DFT results

With rigid-ion Morse (force field), we obtain for alpha-quartz GeO2 (P3121) a volume of the unit cell of 149.6 Å³ and a number of atoms in the cell of 9.

With r2SCAN, we obtain for SiO2 (C222) a volume of the unit cell of 1675 Å³ and a number of atoms in the cell of 96.

With r2SCAN+rVV10, we obtain for Rb8PbBr7 (P-43m) a volume of the unit cell (64 atoms) of 2604 Å³.

Calculations on TlSe-type TlInS2 (I4/mcm) with r2SCAN yield a volume of the unit cell of 418.2 Å³ and a number of atoms in the cell of 16.

Calculations on Cs4Pd2Te3Se (Pm) with r2SCAN+rVV10 yield a volume of the unit cell (10 atoms) of 358.4 Å³.

With r2SCAN, we obtain for V2O5 (P-3m1) a volume of the unit cell (Z = 1) of 134.4 Å³.

Calculations on MgFeGe (P4/nmm) with r2SCAN+rVV10 yield a volume of the unit cell (6 atoms) of 95.22 Å³.

With optPBE-vdW, we obtain for InSnS3 (P-31m) a volume of the unit cell (Z = 2) of 259.2 Å³.

Calculations on MgCdZnSe2S (P1) with HSE06 yield a volume of the unit cell (12 atoms) of 298.4 Å³ and a volume per atom of 24.87 Å³.

Calculations on tetragonal CsO2 (I4/mmm) with optB86b-vdW yield a volume of the unit cell of 136.4 Å³ and a number of atoms in the cell of 6.

Calculations on Sc3FeC4 (Immm) with PET-OMat-S (machine-learned potential) yield a volume of the unit cell (Z = 2) of 179.2 Å³.

Calculations on MoSi2-type Ti2Zn (I4/mmm) with r2SCAN yield a volume of the unit cell of 96.44 Å³ and a number of formula units Z of 2.